We ran SG4 on monoclinic Ta$_{10}$NiPt (C2/m) and found that its cell volume V is 404.9 Å³ and its number of atoms in the cell is 24. We ran r2SCAN meta-GGA on cubic MgS$_2$ (Pa$\bar{3}$) and found that its cell volume is 227.9 Å³ and its number of formula units Z is 4. When chalcopyrite BeGeAs$_2$ is calculated with DFT (PBEsol), the conventional cell volume (16 atoms) is 314.3 Å³ and the volume per atom is 19.65 Å³. When tetragonal Ti$_3$RuCN$_3$ (P4mm) is calculated with PET-MAD-S 1.6 (machine-learned potential), the unit cell volume is 77.91 Å³ and the number of formula units Z is 1. We ran LAK on rhombohedral SrCaPI (R3m) and found that its cell volume (hexagonal axes, 12 atoms) is 394.9 Å³. We ran DFT (PBEsol) on monoclinic Zn$_3$CdS$_2$Se$_2$ (Cm) and found that its unit cell volume is 353.6 Å³ and its number of formula units Z is 2. When trigonal Zn$_3$SeTe$_2$ (P$\bar{3}$m1) is calculated with DFT (PBEsol), the unit cell volume (6 atoms) is 127.4 Å³ and the volume per atom is 21.24 Å³. We ran r2SCAN meta-GGA on cubic Np$_4$AsP$_3$ (Im$\bar{3}$m) and found that its volume of the unit cell (16 atoms) is 342.3 Å³. When Ca2InNbO6 (P21/c) is calculated with r2SCANh, the cell volume V is 247.8 Å³ and the number of formula units Z is 2. We ran SOGGA on rhombohedral Pb$_4$SnS$_5$ (R$\bar{3}$m) and found that its volume of the unit cell (hexagonal axes, Z = 3) is 746.7 Å³. When tetragonal VCu (P4/mmm) is calculated with MACE-MPA-0 (machine-learned potential), the unit cell volume is 25.49 Å³ and the number of atoms in the cell is 2. When SnSi (Pmma) is calculated with PET-MAD-S 1.6 (machine-learned potential), the volume of the conventional unit cell is 216.3 Å³ and the number of atoms in the cell is 8. When orthorhombic CdMgSe$_2$ (Pmc2$_1$) is calculated with PET-OMAD-S (machine-learned potential), the unit cell volume is 217.2 Å³ and the number of atoms in the cell is 8. We ran vdW-DF-C09 on rhombohedral Sr$_2$SeBr$_2$ (R$\bar{3}$m) and found that its cell volume V (hexagonal axes, 15 atoms) is 497.8 Å³. When Na2O2 (P-62m) is calculated with vdW-DF3-opt2, the unit cell volume is 147.7 Å³ and the number of formula units Z is 3. We ran r2SCAN meta-GGA on orthorhombic Y$_2$AlInN$_4$ (Cmmm) and found that its conventional cell volume is 207.9 Å³ and its number of formula units Z is 2. We ran HISS on rhombohedral In$_3$AlN$_4$ (R3m) and found that its volume of the conventional unit cell (hexagonal axes) is 333.4 Å³ and its number of formula units Z is 3. When rhombohedral GdMgNi$_3$Pt (R3m) is calculated with r2SCAN+rVV10, the unit cell volume (hexagonal axes, Z = 3) is 268.6 Å³. When orthorhombic LuTi$_2$AlGa$_3$ (Fmm2) is calculated with DFT (PBEsol), the unit-cell volume (Z = 4) is 474.3 Å³. We ran r2SCAN meta-GGA on tetragonal K$_2$BaSb$_2$O$_7$ (I4/mmm) and found that its cell volume V (Z = 2) is 352.3 Å³. When cubic InTe (Pm$\bar{3}$m) is calculated with r2SCAN+rVV10, the unit cell volume is 56.14 Å³, the number of atoms in the cell is 2 and the volume per atom is 28.07 Å³. When orthorhombic Ba$_2$MgInZn$_2$Ga$_4$ (C222) is calculated with PBEsol+D3(BJ), the unit-cell volume is 438.5 Å³ and the number of formula units Z is 2. We ran DFT-LDA on SrCdO2 (R-3m) and found that its conventional cell volume (hexagonal axes, 12 atoms) is 169.3 Å³. When BiAsSe (C2/m) is calculated with HSE06+D3(BJ), the unit cell volume (12 atoms) is 311.0 Å³. When chalcopyrite CuGaS$_2$ is calculated with DFT (PBEsol), the conventional cell volume is 292.3 Å³ and the number of atoms in the cell is 16. When hexagonal ZnO (P6$_3$mc) is calculated with r2SCAN meta-GGA, the unit cell volume is 141.6 Å³ and the number of formula units Z is 6. We ran r2SCAN+rVV10 on YMg8Cu4 (I4/mmm) and found that its unit cell volume is 474.0 Å³ and its number of atoms in the cell is 26. We ran PBE0+SOC on tetragonal Pb$_6$CdSe$_7$ (I4/mmm) and found that its cell volume (Z = 2) is 800.8 Å³. When AgSn (R-3m) is calculated with DFT-LDA, the cell volume V (hexagonal axes) is 123.8 Å³, the number of formula units Z is 3 and the volume per atom is 20.64 Å³. We ran HSE06 hybrid DFT on trigonal SrMgAu$_2$Si$_2$ (P$\bar{3}$m1) and found that its cell volume V is 121.7 Å³ and its number of atoms in the cell is 6. When rhombohedral Ag$_2$Cd$_3$Cl$_8$ (R$\bar{3}$m) is calculated with r2SCAN+rVV10, the volume of the conventional unit cell (hexagonal axes, 39 atoms) is 954.3 Å³ and the volume per atom is 24.47 Å³. When hexagonal SiGe (P6$_3$/mmc) is calculated with GFN1-xTB (tight binding), the unit cell volume is 74.31 Å³ and the number of atoms in the cell is 4.